DFT results

At the r2SCAN-L level, MgHf2C (space group P63/mmc) shows a unit cell volume (8 atoms) of 144.3 Å³.
At the r2SCAN level, ZrTiTa2Mo6 (space group Amm2) shows a unit cell volume (20 atoms) of 333.0 Å³ and a volume per atom of 16.65 Å³.
According to rVV10, Ni₅SbTe₂ (space group I4/mmm) has a unit cell volume of 284.8 Å³ and a number of formula units Z of 2.
According to r2SCAN, V₃Cr (space group P4/mmm) has a unit cell volume of 50.79 Å³, a number of formula units Z of 1 and a volume per atom of 12.70 Å³.
According to r2SCAN, ZrS (space group P63/mmc) has a unit cell volume (4 atoms) of 70.88 Å³.
According to r2SCAN, MgNiZn10 (space group Imm2) has a unit cell volume of 335.1 Å³, a number of formula units Z of 2 and a volume per atom of 13.96 Å³.
According to r2SCAN, HfFe₂Pd₅ (space group I4/mmm) has a unit cell volume (Z = 2) of 237.4 Å³.
At the MACE-MPA-0 (machine-learned potential) level, Co₂Ag₃Al₃ (space group P4/mmm) shows a unit cell volume of 116.7 Å³ and a number of atoms in the cell of 8.
At the PET-MAD-S 1.6 (machine-learned potential) level, FrRbK₂OBr₂ (space group I4mm) shows a unit cell volume (Z = 2) of 506.2 Å³.
At the r2SCAN level, NbP (space group P6̄m2) shows a unit cell volume (Z = 1) of 32.04 Å³.
At the HSE06 level, Mg2Ge3 (space group C2/m) shows a unit cell volume (Z = 2) of 193.9 Å³ and a volume per atom of 19.39 Å³.
According to r2SCAN, MnFe₈ (space group I4/mmm) has a unit cell volume of 213.8 Å³ and a number of formula units Z of 2.
At the r2SCAN+U level, Na₂NiIO₆ (space group C2) shows a unit cell volume of 244.8 Å³ and a number of atoms in the cell of 20.
According to r2SCAN, BaMg3Rh2 (space group P6/mmm) has a unit cell volume of 132.4 Å³ and a number of formula units Z of 1.
According to r2SCAN+SOC, IrRhIn₂ (space group P4/mmm) has a unit cell volume of 66.47 Å³, a number of formula units Z of 1 and a volume per atom of 16.62 Å³.
At the r2SCAN level, YMgCo₂Ni₂ (space group Imm2) shows a unit cell volume (12 atoms) of 171.8 Å³ and a volume per atom of 14.32 Å³.